DFT results

compound, symmetry, system, method, result
"Ta2Si contact on Si (001), with Mg segregation", -, -, r²SCAN, interface energy 1.39 J/m²
Co1 Pd1 Sb1, P4/nmm, -, r²SCAN, states at the Fermi level per eV per atom of its element (Co 3d) 0.33; states at the Fermi level per eV per atom of its element (Pd 4d) 0.15; states at the Fermi level per eV per atom of its element (Sb 5s) 0.030; states at the Fermi level per eV per atom of its element (Sb 5p) 0.14
ScNb0.5Ta0.5O4, P2/c, random alloy, r²SCAN, formation energy -3.42 eV per atom
Ce1 Hg1 Te3 Tl1, Cmcm, -, r2SCAN+rVV10, energy above hull 0.0 meV/atom; cohesive energy 3.38 eV/atom; density 7.59 g/cm³; formation energy with spin-orbit coupling -0.869 eV/atom